Simulation summary

When In2ZnRh4Fe (space group P4/mmm, no. 123) is calculated with DFT (r2SCAN), the bulk modulus K is 188 GPa.
We ran DFT (r2SCAN) on BaZrN2 (space group P4/nmm) and found that its bulk modulus K is 108 GPa.
We ran DFT (r2SCAN) on TiNb2C2 (space group R-3m) and found that its bulk modulus K is 236 GPa.
When RhScSi (space group P-62m, no. 189) is calculated with DFT (PBEsol), the bulk modulus K is 166 GPa.